r²SCAN+rVV10 gives Ga2 S6 Si1 Zn1 (space group Cc, #9) a calculated Eg of 1.70 eV.

HISS predicts that TiSiGe (space group Amm2) (+1.5% biaxial strain in the (010) plane) has a calculated Eg of 0.00 eV.

HSE06 hybrid DFT predicts that Rb2TeSe4 (space group C2/m) has a calculated Eg of 1.66 eV.

HSE06 hybrid DFT predicts that Be1 C1 N2 (space group Cmc21, #36) has a calculated Eg of 2.04 eV.

HSE06 hybrid DFT predicts that Ga1 Hf1 Mg1 Zn1 (space group Pmmm, #47) (ε_biax = +2.25% in the (010) plane, all other strains zero) has a calculated Eg of 0.00 eV.

HSE06 hybrid DFT gives Cs1 Ge1 Pu1 S3 (space group P21/m, #11) a calculated Eg of 1.39 eV.

HSE06 hybrid DFT gives Ir1 O6 Sc1 Ti1 (space group P-31c, #163) a calculated Eg of 1.12 eV.

r2SCAN meta-GGA gives ordered Al0.5Ga0.5 (space group C2/m, #12) (2/2 superlattice) a calculated Eg of 0.00 eV.

HSE06 hybrid DFT gives C12H8FN2O2V (space group P-1, #2) a calculated Eg of 3.46 eV.

r2SCAN meta-GGA predicts that the (110) surface of Ta5Nb3 (space group P4/mmm) (11.6 Å film) has a calculated Eg of 0.00 eV.

HSE06 hybrid DFT predicts that B10 Na2 O17 Tl2 (space group C2/c, #15) has a calculated Eg of 5.72 eV.

TM gives Ag1 Co1 (space group P3m1, #156) a calculated Eg of 0.00 eV.

rev-vdW-DF2 gives a (110) film of Ir2 Ti3 W1 (roughly 9 Å in thickness, a {110} face of the cubic parent, outermost iridium substituted with nickel) a calculated Eg of 0.00 eV.

HSE06 hybrid DFT gives Ir2 La6 Se1 Te3 (space group C2/m, #12) a calculated Eg of 0.00 eV.

DD-RSH-CAM with spin-orbit coupling predicts that Hf1 N2 Zn1 (space group P3m1, #156) has a calculated Eg of 3.57 eV.

r2SCAN meta-GGA predicts that ordered Si0.5Ge0.375Sn0.125 (space group Amm2, #38) (remark: doubtful: the gap is so narrow that the bands may be crossed or inverted) has a calculated Eg of 0.12 eV.